Simulation summary

Compound  Symmetry  Theory  Remark  Result
rock-salt ThC  Fm-3m  RPBE  -  unit cell volume (Z = 4) 155.5 Å³
LuYO$_3$  P2$_1$/m, No. 11  DFT-PBEsol  -  cell volume V (10 atoms) 158.4 Å³
CoPt$_3$Si$_8$  Pm$\bar{3}$m, No. 221  DFT-r2SCAN  -  conventional cell volume 180.1 Å³; number of formula units Z 1; volume per atom 15.01 Å³
KBaFe2O6  R-3m  DFT-r2SCAN  -  volume of the unit cell (hexagonal axes) 751.2 Å³; number of atoms in the cell 60
Y$_2$MnSe$_4$  Fd$\bar{3}$m, No. 227  DFT-HSE06  -  unit-cell volume (Z = 8) 1564 Å³; volume per atom 27.93 Å³
C7H5NO5  P-1  rVV10  doubtful: the cell isn't fully relaxed  cell volume (36 atoms) 347.4 Å³
InGa$_3$Al$_2$P$_2$As$_4$  P1, No. 1  GFN1-xTB (tight binding)  -  conventional cell volume (Z = 1) 275.9 Å³
YPt2Cu3  Imm2  DFT-r2SCAN  -  unit cell volume (12 atoms) 189.6 Å³
Cs$_5$KAsI$_3$  P4/nmm, No. 129  DFT-r2SCAN  -  unit-cell volume (20 atoms) 917.8 Å³
Pb4SnS3Te2  I4mm  DFT-PBE  -  unit cell volume (20 atoms) 600.5 Å³; volume per atom 30.02 Å³
Na$_6$AlB$_{26}$N$_{26}$H$_6$(BH$_4$)$_3$  P3, No. 143  r2SCAN+rVV10  -  cell volume V (Z = 1) 783.2 Å³
Pd$_2$Ir$_2$S$_5$  P1, No. 1  r2SCAN+rVV10  -  unit cell volume (Z = 8) 1185 Å³
cobalt aluminide  Cm, No. 8  DFT-PBEsol  -  cell volume 141.6 Å³; number of formula units Z 6
CuNbO$_3$  C2/m, No. 12  DFT-PBEsol  -  cell volume 547.3 Å³; number of atoms in the cell 40
In2Ga3As2Sb3  R3m  DFT-HSE06  -  volume of the unit cell (hexagonal axes) 865.8 Å³; number of formula units Z 3
PbCuScS$_3$  P2$_1$/m, No. 11  DFT-r2SCAN  -  unit cell volume 249.5 Å³; number of atoms in the cell 12; volume per atom 20.79 Å³